Simulation summary

SrMg2UN4 in I4/mmm / DFT-r2SCAN / cell volume (16 atoms) 217.9 Å³
Al2GaAs3 in Imm2 / GFN1-xTB (tight binding) / cell volume (12 atoms) 269.1 Å³ / volume per atom 22.42 Å³
monoclinic TiNbN<sub>2</sub> in C2/m, No. 12 / DFT-PBEsol / unit cell volume 237.8 Å³ / number of atoms in the cell 24 / volume per atom 9.908 Å³
rhombohedral MgSnCl<sub>6</sub> in R-3, No. 148 / DFT-HSE06 / unit-cell volume (hexagonal axes, Z = 3) 582.4 Å³
cubic GeS<sub>2</sub> in Pa-3, No. 205 / PBE+D3(BJ) / conventional cell volume (Z = 4) 212.1 Å³
rhombohedral Al<sub>4</sub>Si<sub>4</sub>C<sub>7</sub> in R-3m, No. 166 / DFT-r2SCAN / volume of the conventional unit cell (hexagonal axes, 45 atoms) 488.2 Å³ / volume per atom 10.85 Å³
cubic MgPtCuPb in F-43m, No. 216 / optPBE-vdW / unit-cell volume (Z = 4) 297.9 Å³
3R-WS2 in R3m / rev-vdW-DF2 / conventional cell volume (hexagonal axes) 161.6 Å³ / number of atoms in the cell 9 / volume per atom 17.96 Å³